First-principles data

| Crystal | Symmetry | Functional | Result | experimental value |
|---|---|---|---|---|
| monoclinic cesium scandium plutonium bromide CsScPuBr6 | No. 5 | r2SCAN+rVV10 | distance to the convex hull 55 meV per atom; E_coh 3.88 eV per atom; theoretical density 4.13 g/cm3; DFT+SOC formation energy -1.898 eV per atom | - |
| orthorhombic barium manganese sulfide BaMnS3 | No. 62 | r²SCAN | distance to the convex hull 0.0 meV per atom; E_coh 4.31 eV per atom; theoretical density 4.25 g/cm3 | - |
| monoclinic europium(III) tungstate (Eu2W3O12) | No. 15 | r²SCAN | distance to the convex hull 0.0 meV per atom; E_coh 6.32 eV per atom; theoretical density 7.32 g/cm3; DFT+SOC formation energy -2.649 eV per atom | density = 7440 kg/m³, or 7.44 g/cm³ |
| monoclinic C4H8Cl2NpO3 | No. 15 | r2SCAN+rVV10 | distance to the convex hull 171 meV per atom; E_coh 4.53 eV per atom; theoretical density 3.22 g/cm3; DFT+SOC formation energy -0.892 eV per atom | - |